## YNiGa$_4$ intermetallic (Cmcm, #63)
PBE results
unit cell volume (24 atoms): 415.0 Å³

## Zr$_5$GaBi intermetallic (Pm, #6)
r²SCAN results
unit cell volume: 1416 Å³
number of atoms in the cell: 63

## NiPtCu$_2$ intermetallic (C2/m, #12)
SevenNet-0 (machine-learned potential) results
unit cell volume: 102.0 Å³
number of atoms in the cell: 8

## ScZr$_{14}$Ti intermetallic (Amm2, #38)
r²SCAN results
unit cell volume: 738.6 Å³
number of formula units Z: 2

## C10H4F3NO2S (P21/c)
HSE06+D3(BJ) results
unit cell volume (Z = 4): 957.2 Å³

## C$_4$NTaW$_4$ (Amm2, #38)
r²SCAN results
unit cell volume (20 atoms): 209.8 Å³
volume per atom: 10.49 Å³

## beta-GaSe (P63/mmc)
r²SCAN+rVV10 results
unit cell volume (8 atoms): 196.7 Å³

## vanadium beryllium boride V$_2$BeB$_6$ (P6/mmm, #191)
PBE results
unit cell volume: 69.48 Å³
number of atoms in the cell: 9

## C$_3$Ge$_2$Si$_3$Sn$_2$ (R3m, #160)
PET-OMAD-S (machine-learned potential) results
unit cell volume (hexagonal axes, 30 atoms): 497.8 Å³

## BaSr3OTe3 (P4/nmm)
r²SCAN results
unit cell volume: 565.4 Å³
number of atoms in the cell: 16

## potassium sodium vanadium oxide KNa$_2$VO$_4$ (I-42m, #121)
r²SCAN results
unit cell volume (Z = 2): 238.6 Å³

## cesium potassium indium iodide CsK$_2$In$_2$I$_5$ (C2/m, #12)
r²SCAN results
unit cell volume (Z = 2): 931.5 Å³